DFT results

[PET-OMAD-S (machine-learned potential)] Zr2Si2TeSe in P4mm: formation energy = -1.02 eV per atom